Calculations on Ni7Mo6 (R-3m, rhombohedral) with r2SCAN yield a unit cell volume (hexagonal axes, Z = 3) of 493.0 Å³ and a volume per atom of 12.64 Å³.
Calculations on AgKSe (Cmcm, orthorhombic) with PBEsol yield a unit cell volume of 342.2 Å³ and a number of formula units Z of 4.
With HSEsol, we obtain for LaTlSe2 (P6_3/mmc, hexagonal) a cell volume V (8 atoms) of 252.8 Å³ and a volume per atom of 31.60 Å³.
With TM, we obtain for BaTl2Se4 (Cccm) a cell volume V (Z = 4) of 883.0 Å³ and a volume per atom of 31.54 Å³.